| formula | space group | method | result |
|---|---|---|---|
| AlGe2Ir2 | P-3m1 | r2SCAN meta-GGA | volume of the conventional unit cell 79.20 Å³; number of atoms in the cell 5; volume per atom 15.84 Å³ |
| NaSbSe2 | R-3m | r2SCAN+rVV10 | volume of the conventional unit cell (hexagonal axes) 304.1 Å³; number of formula units Z 3 |
| lanthanum niobate | I41/a | r2SCAN+SOC | volume of the conventional unit cell (24 atoms) 339.8 Å³; volume per atom 14.16 Å³ |
| Al2Ga2PSb3 | Cm | PET-MAD-S 1.6 (machine-learned potential) | volume of the conventional unit cell 427.8 Å³; number of formula units Z 2; volume per atom 26.73 Å³ |
| As3Ge2Hg2P | P1 | DFT (PBEsol) | volume of the conventional unit cell 390.7 Å³; number of formula units Z 2; volume per atom 24.42 Å³ |
| 2H-copper aluminum oxide | - | DFT (PBEsol) | volume of the conventional unit cell (8 atoms) 79.23 Å³ |
| Sc2GaN3 | Immm | MACE-MPA-0 (machine-learned potential) | volume of the conventional unit cell (Z = 2) 130.3 Å³ |
| WPd7Pt | Imm2 | EAM (force field) | volume of the conventional unit cell (18 atoms) 271.8 Å³; volume per atom 15.10 Å³ |
| GaSrZn | Imm2 | r2SCAN meta-GGA | volume of the conventional unit cell (12 atoms) 282.3 Å³ |
| AuPbSc | F-43m | r2SCAN meta-GGA | volume of the conventional unit cell (Z = 4) 284.4 Å³ |
| NSc2 | P-3m1 | optB88-vdW | volume of the conventional unit cell 48.31 Å³; number of atoms in the cell 3 |
| ordered Sc0.8Al0.2N | I4/mmm | DFT (PBEsol) | volume of the conventional unit cell (20 atoms) 214.2 Å³; volume per atom 10.71 Å³ |
| Co4Ta3Zn | R-3m | r2SCAN meta-GGA | volume of the conventional unit cell (hexagonal axes, Z = 3) 328.6 Å³ |
| Cu5Ni6Ta | P2/m | SevenNet-l3i5 (machine-learned potential) | volume of the conventional unit cell 139.9 Å³; number of formula units Z 1 |
| AgBr2Cs2I | Pnma | HSEsol | volume of the conventional unit cell 972.5 Å³; number of formula units Z 4 |
| CdPb2Te3 | Immm | PET-MAD-S 1.6 (machine-learned potential) | volume of the conventional unit cell 392.8 Å³; number of atoms in the cell 12 |
| AlBi2FeO6 | P4/mmm | DFT (PBE) | volume of the conventional unit cell 111.4 Å³; number of atoms in the cell 10 |
| P2Pt5 | C2/c | DFT (PBE) | volume of the conventional unit cell 485.5 Å³; number of atoms in the cell 28 |
| sodium hexafluorobismuthate | R-3 | r2SCAN meta-GGA | volume of the conventional unit cell (hexagonal axes, Z = 3) 375.4 Å³ |
| Br6CeLi2 | P-31c | r2SCAN+rVV10 | volume of the conventional unit cell (Z = 2) 508.5 Å³ |
| CNNaO | R3m | LAK | volume of the conventional unit cell (hexagonal axes, Z = 3) 159.7 Å³ |
| Br6K2NaPm | P21/c | r2SCAN+rVV10 | volume of the conventional unit cell 655.2 Å³; number of atoms in the cell 20; volume per atom 32.76 Å³ |
| Sn4Sr | I4/mmm | PET-MAD-S 1.6 (machine-learned potential) | volume of the conventional unit cell 318.1 Å³; number of atoms in the cell 10 |
| Br3H4N | Pnma | r2SCAN+D4 | volume of the conventional unit cell 543.4 Å³; number of formula units Z 4 |